MACE-MPA-0 (machine-learned potential) run on MnFe4Co2Pd [I4/mmm] finished: cell volume (Z = 2) = 196.7 Å³